[r2SCAN] zinc blende InSb: conventional cell volume (8 atoms) = 281.7 Å³